DFT results

Task: estimate the r²SCAN result for CsCu3SeS2 in P42/mmc.
Answer: net spin moment 0.00 μ_B/atom

Q: What does HSEsol give for MgZn4Se5 in Imm2?
A: The net spin moment is 0.00 μ_B/atom.

Q: What does r²SCAN+U give for SrNp2F11 in Ibam?
A: The net spin moment is 0.36 μ_B/atom.

Task: estimate the r²SCAN+rVV10 result for KNa2RuCl6 in R3.
Answer: net spin moment 0.00 μ_B/atom

Task: estimate the HSE result for MnCuSn₂S₆ in Pm, #6.
Answer: net spin moment 0.44 μ_B/atom

Task: estimate the r²SCANh result for Ba₁₄AcBi₇In₆O₄₂ in R-3, #148.
Answer: net spin moment 0.00 μ_B/atom

Q: What does r²SCAN give for Rh₂SnAs in P-6m2, #187?
A: The net spin moment is 0.00 μ_B/atom.

Task: estimate the GGA-PBEsol result for the CaPuO₄(11-20) surface in R-3m, #166 (film thickness 5.8 Å).
Answer: net spin moment 0.33 μ_B/atom

Task: estimate the r²SCAN+rVV10 result for Ag8Sn3RuTe4S8 in Fmm2.
Answer: net spin moment 0.00 μ_B/atom

Task: estimate the r²SCAN result for ScTiSn in P4/nmm, #129.
Answer: net spin moment 0.00 μ_B/atom

Q: What does HSE give for U₂AsN₂ in P-3m1, #164?
A: The net spin moment is 0.60 μ_B/atom.

Q: What does r²SCAN give for Fe₃Ni₄ in I4/mmm, #139?
A: The net spin moment is 1.63 μ_B/atom.

Task: estimate the r²SCAN result for Ag₃(PF₆)Te in R-3, #148.
Answer: net spin moment 0.00 μ_B/atom

Task: estimate the r²SCAN result for MgZrCoIr in F-43m.
Answer: net spin moment 0.00 μ_B/atom

Task: estimate the r²SCAN+rVV10 result for PdZrS₂ in P3m1, #156.
Answer: net spin moment 0.00 μ_B/atom

Q: What does GGA-PBEsol give for Fe₃Rh₂PdNi₆ in Pmm2, #25?
A: The net spin moment is 1.18 μ_B/atom.